First-principles data

Formula; Symmetry; Functional; Result
orthorhombic BaPt5In2 intermetallic; Amm2; r²SCAN; "crystal density 13.71 g/cm3; energy relative to competing phases 53 meV/atom; atomisation energy per atom 5.04 eV atom⁻¹; electronic density of states at the Fermi level N(E_F) 0.39 per eV per atom"
Cu2ZnMn3O8; P4332; r²SCAN+U; "crystal density 5.60 g/cm3; energy relative to competing phases 21 meV/atom"